[G₀W₀@r2SCAN, with spin-orbit coupling where it matters, at 300 K] InGaAsP (Pmm2, no. 25), start: r²SCAN, carriers: holes: density-of-states mass of the holes by G0W0 = 0.37 mₑ
[DFT (r2SCAN)] Sc4Ru2Cu (R-3m, no. 166): absorption of a small sphere in water (400 to 700 nm) = 16 μm²/μm³, absorption of a small sphere in water (700 to 1350 nm) = 4.7 μm²/μm³
[r2SCAN+rVV10] SrAgScTe3 (P2_1/m, no. 11): energy above hull = 0.0 meV/atom, cohesive energy = 4.12 eV/atom, density = 5.89 g/cm³, formation energy with spin-orbit coupling = -1.305 eV/atom
[DFT (r2SCAN)] MgZrAu4 (C2/m, no. 12): interband ε2 (0.5 eV) = 35, interband ε2 (0.75 eV) = 26, interband ε2 (1 eV) = 19, interband ε2 (1.25 eV) = 17, interband ε2 (1.5 eV) = 17, interband ε2 (2 eV) = 18
[r2SCAN with HSE06 band edges] crystalline Mo3WC4 on amorphous Al2O3 with 4.5 O/nm² between them (remark: a learned potential made the glass; doubtful): hole barrier = 3.697 eV
[r2SCAN+rVV10 with HSE06 band edges] Cmcm CrB(010) on F-43m AlSb(100) (remark: this method failed a lab check: a barrier's change between two metals on one substrate): electron barrier = 0.849 eV, hole barrier = 0.706 eV
[DFT (r2SCAN)] HfZrAg2Ga2 (P-6m2): density = 9.59 g/cm³, energy above competing phases = 127 meV/atom, cohesive energy = 4.24 eV/atom, states at Fermi level = 0.52 per eV per atom
[r2SCAN with HSE06 band edges] film of LaSn3 on AlAs (110) (remark: this method failed its lab check): electron barrier = 0.96 eV, hole barrier = 1.03 eV
[r2SCAN+rVV10] RbLi2Br2Cl (Cmcm, no. 63): energy of formation = -1.9 eV/atom
[DFT (r2SCAN)] Ti3TaC4 (Pm-3m, no. 221): net moment = 0.0 μB/atom
[DFT (PBEsol)] Fr2KAsH2F4 (I4/mmm) (remark: without LO-TO splitting): top optical phonon = 1194 cm-1
[DFT (r2SCAN)] Mg2B (R3m), (01-12) surface, ending in B over Mg: work function = 3.9 eV
[DFT (r2SCAN)] Ca2ZrRh4As3 (P-4m2): nearest neighbours (Rh–As) = 2.43 Å, nearest neighbours (Zr–Rh) = 2.62 Å, nearest neighbours (Ca–As) = 3.09 Å
[DFT (r2SCAN)] Cd4Zn4Se7Te (P3m1), neutral Se vacancy (site 5 of 7), 48-atom cell, from the pure elements: defect formation energy = 3.5 eV
[DFT (r2SCAN)] PbGaTaO5 (C2/c, no. 15): calculated band gap = 3.2 eV
[r2SCAN+rVV10] CsTl2LaCl6 (R3, no. 146): quadrupole coupling size (La) = 6.68 MHz, highest NQR line (La) = 1.43 MHz
[DFT (r2SCAN)] ScRh6Ge4 (P-6m2, no. 187): mean Bader charge (Sc) = 1.70 e, mean Bader charge (Rh) = -0.48 e, mean Bader charge (Ge) = 0.30 e
[r2SCAN with HSE06 band edges] Cd2BeO3 (Cmc2_1, no. 36), O self-interstitial: zero phonon line (electron capture at charge +1) = 1.36 eV, relaxation energy (electron capture at charge +1) = 0.69 eV, mean phonon energy (electron capture at charge +1) = 97 meV, lower bound on the Huang Rhys factor (electron capture at charge +1) = 7.2, classical barrier to nonradiative capture (electron capture at charge +1) = 0.16 eV, emission peak if radiative (electron capture at charge +1) = 0.67 eV
[HSE06+SOC] Ag3Bi3SnSe8 (R-3m, no. 166), holes: highest power factor over relaxation time (300 K) = 22 ×10¹⁰ W/(m K² s), highest power factor over relaxation time (600 K) = 66 ×10¹⁰ W/(m K² s), highest power factor over relaxation time (900 K) = 100 ×10¹⁰ W/(m K² s)
[DFT (r2SCAN)] PmOCl (P4/nmm, no. 129): volume = 18 Å³/atom
[a test of r2SCAN's magnetic order (no splitting calculated)] orthorhombic GdAlO3 (remark: not an altermagnet): mean altermagnetic splitting in HSE06 = 0.000 eV
[DFT (r2SCAN)] CaO2 (C2/c), at 300 K: lattice thermal conductivity (a) = 11 W/(m K), lattice thermal conductivity (b) = 11 W/(m K), lattice thermal conductivity (c) = 10 W/(m K)
[DFT (r2SCAN)] Rh2IrPt (P4/mmm, no. 123), 193Ir Mössbauer spectrum: isomer shift against Ir metal (Ir) = 0.59 mm/s
[r2SCAN+rVV10] Au(111) on TiSi-ended Ti5Si3(0001) (Mn5Si3 structure) (remark: this method failed its lab check): work of separation = 2.62 J/m², contact angle = 0 degrees